With r²SCAN with HSE06 band edges, we obtain for the point defect F_Se in AlCuSeS (I212121) (at the chemical potential limit most favorable to the defect) a formation energy with Fermi level in mid gap of 2.10 eV.

With DFT-r2SCAN, we obtain for SnPt2Mg3Ca2 (Cm) an interband ε2 (3 eV) of 9.5 and an interband ε2 (5 eV) of 3.6.

In experiments on unstrained Mg2SiO4 (forsterite, Pnma), the band gap is 8.4 eV (single crystal). Calculations on magnesium orthosilicate (Mg2SiO4) (P-3m1) (+3.6% strain along the [11-20] axis, no transverse cell relaxation) with DFT-HSE06 yield a calculated smallest direct gap of 6.419 eV.

Calculations on zinc gallium selenide (ZnGa2Se4) (I-4) (temperature: 300) with Boltzmann equation in PET-MAD, on a structure that the potential relaxed and DFT didn't yield a share of the lattice thermal conductivity that is tunnelling between modes at 300 K by the Boltzmann equation in a learned potential of 0.69 %, a share of the heat-carrying phonons' scattering that is by four-phonon collisions at 300 K by the Boltzmann equation in a learned potential of 6.9 %, a free path beyond which half of the heat is carried at 300 K by the Boltzmann equation in a learned potential of 108.3 nm, a lattice thermal conductivity along a at 300 K by the Boltzmann equation in a learned potential of 7.70 W/(m K), a lattice thermal conductivity along b at 300 K by the Boltzmann equation in a learned potential of 7.70 W/(m K) and a lattice thermal conductivity along c at 300 K by the Boltzmann equation in a learned potential of 10.00 W/(m K).

Calculations on RhCoAs (Pnma) with DFT-r2SCAN yield a states at the Fermi level per eV per atom of its element (Co 3d) of 0.81, a states at the Fermi level per eV per atom of its element (Rh 4d) of 0.53, a states at the Fermi level per eV per atom of its element (As 4s) of 0.038 and a states at the Fermi level per eV per atom of its element (As 4p) of 0.12.

With DFT-HSE06, we obtain for the point defect S_Mo in MoWS4 (Cmm2) a transition level above valence band (0/-1) of 0.78 eV, a transition level below conduction band (0/-1) of 0.75 eV, a transition level above valence band (-1/-2) of 1.35 eV and a transition level below conduction band (-1/-2) of 0.18 eV.

With r²SCAN+rVV10, we obtain for SrSb (P-62m) (at 300 K) a cubic forces at classical thermal displacements percent of harmonic of 23, a four phonon percent of heat carrying phonons scattering of 6 and a tunnelling percent of conductivity of 6.

Calculations on the (1 0 0) face of Hg2Pt (P4/mmm) (Hg termination above PtHg and, on the other side, PtHg termination above Hg) with DFT-r2SCAN yield a mean surface energy of 0.66 J/m² and a mean tensile surface stress averaged over directions of 1.4 N/m.

Calculations on holes in TiNaRbO3 (C2/c) with r²SCAN + SOC yield a Seebeck coefficient at 600 K (doping 1e+18 per cm³) of 840 μV/K, a Seebeck coefficient at 600 K (doping 1e+19 per cm³) of 642 μV/K, a Seebeck coefficient at 600 K (doping 1e+20 per cm³) of 444 μV/K and a Seebeck coefficient at 600 K (doping 1e+21 per cm³) of 250 μV/K.

With r²SCAN shifted to the HSE06 gap, we obtain for CuSr2F7 (C2/c) a refractive index at long wavelengths of 1.56, an electronic permittivity of 2.43, a refractive index at 589 nm of 1.60, a birefringence at long wavelengths of 0.184, a birefringence at 589 nm of 0.211 and a Abbe number of 14.

With vdW-DF2, we obtain for alpha-quartz-type gallium arsenate a bulk modulus of 38 GPa.

With r²SCAN+rVV10, we obtain for a disordered solid solution of GeS0.896Se0.104 (Pnma) a mean nearest neighbour distances (Ge–S) of 2.43 Å and a mean nearest neighbour distances (Ge–Se) of 2.54 Å.

With DFT-r2SCAN, we obtain for Mg2NiRhGe2 (Ibam) a reflectance (450 nm) of 37 %, a reflectance (550 nm) of 50 %, a reflectance (633 nm) of 49 % and a reflectance (650 nm) of 49 %.

Calculations on V2NiRh (Cmcm) (+3% uniaxial strain along [100]) with DFT-HSE06 yield a density of states within about 0.2 eV of the Fermi level of 0.532 states/eV per atom.

Calculations on amorphous Al77Y23 oxide with r²SCAN+rVV10 (remark: a learned potential made the glass; this method failed its lab check; its conductivities tend to be low) yield a Allen-Feldman thermal conductivity (100 K) of 0.483 W/(m K), a Allen-Feldman thermal conductivity (150 K) of 0.733 W/(m K), a Allen-Feldman thermal conductivity (200 K) of 0.922 W/(m K), a Allen-Feldman thermal conductivity (250 K) of 1.06 W/(m K), a Allen-Feldman thermal conductivity (400 K) of 1.30 W/(m K) and a Allen-Feldman thermal conductivity (500 K) of 1.37 W/(m K).

Calculations on Mg5Pd2ZnIn2 (P4/mbm) with DFT-r2SCAN yield a width of hyperbolic range of 0.00 eV and a mean interband ε2 from 800 to 2500 nm of 68.

Calculations on CuBiBaTe3 (P21/m) with r²SCAN+rVV10 yield an energy above hull of 31 meV/atom, a cohesive energy of 3.54 eV/atom, a density of 6.60 g/cm³ and a formation energy with spin-orbit coupling of -0.763 eV/atom.

With r²SCAN+rVV10 with HSE06 band edges, we obtain for P-3m1 MgI2(01-11) on P4mm BaTiO3(100) a valence offset (film less substrate) of 2.02 eV and a conduction offset (film less substrate) of 2.87 eV.

Calculations on Bi on N's site in Mg3BiN (Pm-3m) with r²SCAN with HSE06 band edges yield a transition level above valence band (+1/0) of 0.23 eV and a transition level below conduction band (+1/0) of 1.03 eV.

With DFT (LDA), we obtain for the point defect Lu_Ag in chalcopyrite silver gallium telluride (1 out of 8) (remark: doubtful: it includes the strain energy of another functional's geometry) a substitution energy of -0.26 eV.

Calculations on C5H13ClN2O2 (P21) with r²SCAN+rVV10 yield a hole mass (at 3° from a) of 12 m_e, a hole mass (along b) of 17 m_e and a hole mass (at 3° from the normal to the ab plane) of 28 m_e.

Calculations on CdS(0001) contacted by NbAu2 with r²SCAN with HSE06 band edges (remark: this method failed its lab check) yield an electron barrier of -0.23 eV and a hole barrier of 2.39 eV.

Calculations on Pd3ZrHf2 (P4/mmm) with DFT-r2SCAN yield a field gradient Vzz (Hf) of 4.36 ×10²¹ V/m², a field gradient's asymmetry (Hf) of 0.00, a quadrupole coupling size (Hf) of 356 MHz, a highest NQR line (Hf) of 76.2 MHz, a field gradient Vzz (Zr) of -1.63 ×10²¹ V/m² and a field gradient's asymmetry (Zr) of 0.00.

With MACE-MPA-0 (machine-learned potential), we obtain for aluminum niobate (AlNbO4) (Cmmm) (lattice fixed to that of TiNbO4) (remark: without LO-TO splitting) a highest zone-center phonon of 690 cm⁻¹.